DFT results

rhombohedral Ag₂Zn₃Al₃ in R32, no. 155
functional: r2SCAN
unit-cell volume (hexagonal axes, Z = 3): 378.7 Å³
volume per atom: 15.78 Å³

cubic BN
functional: PET-MAD-S 1.6 (machine-learned potential)
volume of the unit cell (8 atoms): 46.84 Å³

ZrMoWO8 in P3m1
functional: HSE06+D3
remark: doubtful: two programs disagree under rVV10
unit cell volume: 183.2 Å³
number of atoms in the cell: 11
volume per atom: 16.66 Å³

cubic GdIr₃C in Pm3̄m, no. 221
functional: PBEsol
unit cell volume: 73.08 Å³
number of atoms in the cell: 5
volume per atom: 14.62 Å³

tetragonal AuIn in P4/mmm, no. 123
functional: r2SCAN
cell volume V (2 atoms): 41.45 Å³

trigonal Pt₃SSe₂Te₃ in P3m1, no. 156
functional: rVV10
unit cell volume (Z = 1): 212.7 Å³

orthorhombic KLi₂Sb in Pmmn, no. 59
functional: PBEsol+D3
unit-cell volume: 206.8 Å³
number of formula units Z: 2

Rb2CaHgF6 in Fm-3m
functional: r2SCAN
volume of the conventional unit cell: 726.4 Å³
number of atoms in the cell: 40

monoclinic BeZnSi₂Sb₂P₂ in C2, no. 5
functional: PET-OMat-S (machine-learned potential)
unit-cell volume (Z = 2): 353.1 Å³
volume per atom: 22.07 Å³

cubic Cs₂AgSbCl₆
functional: rev-vdW-DF2
cell volume V (40 atoms): 1214 Å³

trigonal PdNiAgIn₂ in P3m1, no. 156
functional: PBEsol
volume of the conventional unit cell (Z = 1): 88.51 Å³
volume per atom: 17.70 Å³

tetragonal Ba₄InGa in P4/mmm, no. 123
functional: r2SCAN+rVV10
volume of the unit cell: 269.5 Å³
number of formula units Z: 1